Computed values

compound; symmetry; theory; R(450 nm) [%]; R(550 nm) [%]; R(633 nm) [%]; R(650 nm) [%]
TaVNi; Imma; r2SCAN; 55; 58; 59; 59
CeCdSn2; P4/mmm; r2SCAN; 58; 65; 65; 65
V5GeSi2; I4/mcm; r2SCAN; 49; 52; 54; 54
LaIrSi3; I4mm; r2SCAN; 49; 50; 55; 56
Zr3Ni2PdZn3; P-62m; r2SCAN; 54; 57; 56; 55
CaY2Pd4Ga2; C2/m; r2SCAN; 44; 53; 62; 63
LaPd2Sn2; C2/m; r2SCAN; 35; 43; 50; 51
Y3Rh9Ga3Si2; P-62m; r2SCAN; 48; 54; 53; 53
ZrFeAl5; P4/mmm; r2SCAN; 47; 49; 48; 48
ZrCo2RuB; P4/mmm; r2SCAN; 55; 54; 51; 51
HfTiN2; P63/mmc; r2SCAN; 53; 64; 68; 68
Sr2MgZn3; Fmmm; r2SCAN; 56; 66; 68; 67
EuPd3; Pm-3m; r2SCAN; 38; 41; 47; 48
YMgAgAu; F-43m; r2SCAN; 33; 54; 74; 75
RuAl6; Cmcm; r2SCAN; 60; 60; 59; 59
Mg8Pd2Au; Immm; r2SCAN; 67; 62; 72; 76
MgRh6Sb4; P-6m2; r2SCAN; 48; 48; 48; 49
NiRhAs; P4/nmm; r2SCAN; 54; 50; 54; 54
InGa2Sn; Pmmn; r2SCAN; 88; 87; 87; 87
Y2TaPd9; P4/mmm; r2SCAN; 54; 58; 60; 60
NiRhZn2; P4/mmm; r2SCAN; 55; 57; 58; 59
YCdZn; P-62m; r2SCAN; 53; 59; 57; 56
KGaSnTe3; Cmcm; r2SCAN+rVV10; 38; 36; 35; 35
BiIrTe; P21/c; r2SCAN+rVV10; 52; 50; 51; 51
YRuPd2Ga4; R-3m; r2SCAN; 48; 49; 51; 51
HfFe; Pm-3m; r2SCAN; 51; 46; 50; 50
orthorhombic MoB; -; r2SCAN; 52; 56; 63; 65
Ba2ZnGe3; P63/mmc; r2SCAN; 44; 42; 47; 48
Ca2Pd4P3; I-4m2; r2SCAN; 38; 43; 50; 50
PdSnAs; P21/c; r2SCAN; 56; 56; 55; 55
NiSnTe; Pca21; r2SCAN; 60; 60; 60; 60
CoNi2Al3; P4/mmm; r2SCAN; 42; 37; 40; 42